- WTa$_2$CN$_2$ in P3m1: DFT (r2SCAN) unit cell volume (Z = 1) 64.14 Å³
- RuCa$_2$O$_5$ in C2/c: DFT (r2SCAN) unit cell volume 408.3 Å³, number of formula units Z 4, volume per atom 12.76 Å³